First-principles data

Task: estimate the r2SCAN+rVV10 result for Rh8Th3Y5 (space group Pm-3m).
Answer: net magnetic moment 0.00 μB per formula unit

Q: What does r²SCAN give for AlCoTa2W6 (space group P4/mmm) (remark: the magnetic order is undecided)?
A: The magnetic moment per formula unit is 2.23 μB.

Q: What does r2SCAN+rVV10 give for AuScTe3 (space group Pnma)?
A: The M_tot per f.u. is 0.00 Bohr magnetons.

Q: What does HSE06 give for orthorhombic N2SiZn?
A: The total magnetic moment per formula unit is 0.00 μB.

Task: estimate the PBEsol result for Fe2MnPd (space group Cmmm) (remark: not the ground state).
Answer: magnetic moment 8.01 μB/formula unit

Q: What does PBE give for NbNiC (space group Pmma)?
A: The total spin moment is 0.00 μB per formula unit.

Task: estimate the r²SCAN result for Er4Ga6Ir7 (space group Im-3m) (remark: 4f moments left out).
Answer: net moment per formula unit 0.00 μB

Q: What does r²SCAN give for Pd3S (space group Cmcm)?
A: The M_tot per f.u. is 0.00 Bohr magnetons.

Task: estimate the r2SCAN+rVV10 result for Co2SSe (space group P2).
Answer: M_tot 0.00 μB per formula unit

Q: What does vdW-DF2 give for CoFeNi3PtV2 (space group Imm2) (remark: another spin order may be lower)?
A: The total spin moment is 5.23 μB per formula unit.

Q: What does r2SCAN+rVV10 give for CrV2S6 (space group P2/c)?
A: The magnetic moment is 0.00 μB/formula unit.

Q: What does r²SCAN give for MgZnO2 (space group I-42d)?
A: The magnetic moment is 0.00 μB/formula unit.